Task: estimate the r2SCAN with HSE06 band edges result for a vacancy on the Pb sublattice in dicalcium plumbide (Ca2Pb) (space group Pnma).
Answer: transition level above valence band (+1/0) 0.21 eV and transition level below conduction band (+1/0) 0.15 eV

Task: estimate the HSE06 result for antisite Zn on the W sublattice in double perovskite strontium zinc tungstate (space group P21/c) (remark: The perfect crystal gains by a distortion that a defect or a carrier set off in another calculation, so it is probably unstable at 0 K, and these numbers are for the undistorted form).
Answer: transition level above valence band (+1/-1) 1.18 eV, transition level below conduction band (+1/-1) 3.41 eV, transition level above valence band (-1/-2) 1.30 eV, transition level below conduction band (-1/-2) 3.29 eV, transition level above valence band (-2/-3) 1.86 eV and transition level below conduction band (-2/-3) 2.72 eV

Task: estimate the HSE06 result for a Be interstitial in MgBe2Te3 (space group Cc) (remark: further charges may be stable).
Answer: transition level above valence band (+2/0) 1.74 eV, transition level below conduction band (+2/0) 1.02 eV, transition level above valence band (0/-2) 2.15 eV and transition level below conduction band (0/-2) 0.61 eV

Task: estimate the HSE06 result for a vacancy on the Ga site in amorphous indium-gallium-zinc-oxygen (14.3 at.% In, 14.3 at.% Ga, 14.3 at.% Zn and 57.1 at.% O) (mean value for the sites sampled) (remark: this method failed its lab check; a learned potential made the glass).
Answer: transition level above valence band (-1/-2) 2.04 eV, transition level below conduction band (-1/-2) 0.65 eV, transition level above valence band (-2/-3) 1.50 eV, transition level below conduction band (-2/-3) 1.19 eV, transition level above valence band (-1/-3) 1.77 eV and transition level below conduction band (-1/-3) 0.92 eV

Task: estimate the r2SCAN+rVV10 with HSE06 band edges result for Ag on Ba's site in BaYAgSe3 (space group Cmcm).
Answer: transition level above valence band (0/-1) 0.03 eV and transition level below conduction band (0/-1) 2.04 eV

Q: What does HSE06 give for interstitial H in CdIn4P4Se (space group R3m)?
A: The transition level above valence band (+1/0) is 1.25 eV and the transition level below conduction band (+1/0) is 0.00 eV.

Q: What does r2SCAN+rVV10 with HSE06 band edges give for an Al substitutional on Ge in beta-germanium diselenide (space group P21/c) (4e site (0.33, 0.69, 0.23))?
A: The transition level above valence band (0/-1) is 0.60 eV and the transition level below conduction band (0/-1) is 1.84 eV.

Task: estimate the r2SCAN+rVV10 with HSE06 band edges result for Cd vacancy in CdS (space group P63mc) (site 2b at 1/3 2/3 0.83) (remark: further charges may be stable).
Answer: transition level above valence band (-1/-2) 1.20 eV and transition level below conduction band (-1/-2) 0.97 eV

Q: What does HSE06 give for a F substitutional on S in Ag4CdSi2S7 (space group Cc) (site 4a: 0.39 0.2 0.62)?
A: The transition level above valence band (+1/-1) is 1.94 eV and the transition level below conduction band (+1/-1) is 0.44 eV.

Q: What does HSE06 give for a C substitutional on O in amorphous aluminum-silicon-oxygen (25 at.% Al, 12.5 at.% Si and 62.5 at.% O) (mean value for the sites sampled) (remark: this method failed its lab check; a learned potential made the glass; HSE06 spreads holes too much in silica)?
A: The transition level above valence band (+2/-1) is 2.84 eV and the transition level below conduction band (+2/-1) is 2.90 eV.

Task: estimate the HSE06 result for a Ca substitutional on Hf next to a Ba substitutional on Hf in m-hafnia (remark: the host may rearrange around Ba_Hf–Ca_Hf(0); the host may rearrange around Ba_Hf–Ca_Hf(-2)).
Answer: transition level above valence band (0/-2) 1.56 eV and transition level below conduction band (0/-2) 4.13 eV

Q: What does HSE06 give for Be on Ga's site next to a vacancy of Ga in zinc-blende GaAs (space group F-43m) (remark: Be_Ga–v_Ga can rearrange into a lower defect)?
A: The transition level above valence band (-1/-2) is 0.44 eV, the transition level below conduction band (-1/-2) is 0.91 eV, the transition level above valence band (-2/-3) is 0.65 eV, the transition level below conduction band (-2/-3) is 0.70 eV, the transition level above valence band (-3/-4) is 1.25 eV and the transition level below conduction band (-3/-4) is 0.10 eV.